First-principles data

[r2SCAN+rVV10] triclinic (NO)(PF6) (nitrosonium hexafluorophosphate) (P1, no. 1): cell volume per atom = 11.3 Å3/atom
[r2SCAN+rVV10] orthorhombic La2Se2S (Ibam, no. 72): cell volume per atom = 29.0 Å3/atom
[DFT-r2SCAN] orthorhombic ZnAg4S3 (Pca21, no. 29): cell volume per atom = 20.1 Å3/atom
[OFR2] Au2HgPbTe4 (I-42m): cell volume per atom = 33.4 Å3/atom